Calculated properties

Calculations on GaAl₂NP₂ (space group P3m1) (biaxial ε∥ = -0.75%, (0001) plane) with DFT (PBEsol) yield a lowest optical phonon frequency at Γ (imaginary shown as negative) of 79.06 cm^-1.